Formula  Space group  Method  Result
Sc4Ru7Ge6  Im-3m  r²SCAN  ε1 at 633 nm 6.4; Im(ε) at 633 nm 23
LaSCl  P2_1/c  r2SCAN+rVV10  band center ε_3p − E_VBM of occupied Cl states -2.80 eV
LaAg2O4  I4_1/a  r²SCAN  calculated band gap 0.52 eV
Cs3MnBr7  P4/mbm  r2SCAN+U+rVV10 shifted to the HSE06 gap  calculated optical absorption onset relative to Eg 0.10 eV; threshold energy for direct absorption of 10 per micrometer 1.42 eV; direct absorption coefficient at 589 nm 25 per μm; ideal PCE at 0.5 μm absorber thickness (direct transitions only) 28.9 %